DFT results

compound	symmetry	system	functional	remark	result
ScTi3As2	I4mm, #107	-	DFT-r2SCAN	-	log moment slope with log volume 2.62; hydrostatic bulk modulus 123 GPa
MgVSi2O6	C2/c, #15	-	r²SCAN+U	-	highest phonon frequency 1154 cm-1; highest longitudinal phonon frequency at gamma 1139 cm-1; mean phonon frequency 488 cm-1; Debye temperature of the mean phonon frequency 935 K; widest phonon gap 136 cm-1; zero point energy 90.7 meV/atom
YZn2Si2	C2/m, #12	-	LDA+SOC	-	calculated band gap 0.00 eV
Heusler LuPd2In(100) surface	-	terminated by half a plane of Pd, with LuIn beneath	DFT-r2SCAN	-	tensile surface stress averaged over directions 1.1 N/m
O'3-sodium nickel oxide	C2/m, #12	600 K	r²SCAN+U	-	lattice thermal conductivity 7.9 W/(m K); isotopically pure lattice thermal conductivity 7.9 W/(m K); lattice thermal conductivity in 100 nm grains 6.8 W/(m K); lattice thermal diffusivity 2.0 mm²/s; isochoric heat capacity 3.93 MJ/(m³ K); heat capacity weighted anharmonic linewidth percent of frequency 3.7
CoAlGe	Pnma, #62	-	DFT-r2SCAN	-	spin polarisation at Fermi level 6 %
SrPdO3	P6322, #182	-	DFT-PBEsol	-	mean electronic relative permittivity 5.146; long-wavelength refractive index (mean over directions) 2.269
Ce2Ru2Sn	Cmmm, #65	-	DFT-r2SCAN	-	mean Bader basin volume (Ce) 19.7 Å³; mean Bader basin volume (Ru) 20.4 Å³; mean Bader basin volume (Sn) 29.9 Å³
Ba2VN3	Cmce, #64	sulfur-for-nitrogen substitution, crystallographic site 8f, atomic coordinates (0, 0.1, 0.37)	DFT-HSE06	further charges may be stable	transition level above valence band (+1/0) 1.85 eV; transition level below conduction band (+1/0) 0.56 eV
FeRu5Sn6	C2/m, #12	-	DFT-r2SCAN	-	longitudinal speed of sound in a polycrystal 5.029 km/s; transverse speed of sound in a polycrystal 2.636 km/s; elastic Debye temperature 326.2 K
Y2CoPtO6	P21/c, #14	-	r²SCAN+U	-	site moments (Co) 2.56 μB; site moments (Pt) 0.04 μB
Ni2Co2PtAl5	C2/m, #12	-	DFT-r2SCAN	doubtful: a missing or small moment may come from starting with too little spin, or none	density of states within about 0.2 eV of the Fermi level 0.558 states/eV per atom
Rb2YScSe4	P2/m, #10	-	r²SCAN with spin–orbit coupling	-	valence spin splitting 0.00 meV; valence spin splitting coefficient α 0.00 eV Å; conduction spin splitting 0.00 meV; conduction spin splitting coefficient α 0.00 eV Å
MgPbSe2	I-42d	-	DFT (LDA)	-	hole mass (harmonic mean over directions) 0.707 m_e; elastic constant C11 52.43 GPa; elastic constant C12 43.80 GPa; elastic constant C13 41.84 GPa; elastic constant C33 42.98 GPa
AlTi4N2S	P-6m2, #187	-	DFT-r2SCAN	-	resistivity times mean free path along worst axis 28.3 ×10⁻¹⁶ Ω m²
ScPSe2S2	P-1, #2	-	r²SCAN+rVV10	-	calculated layer band gap 1.80 eV; calculated layer least direct gap 1.84 eV